- chalcopyrite MgGeAs2: a learned potential, harmonic, at constant volume, without any electrons' part, on a structure that the potential relaxed and DFT didn't MLIP harmonic CV(298 K) 91.6 J/(mol K)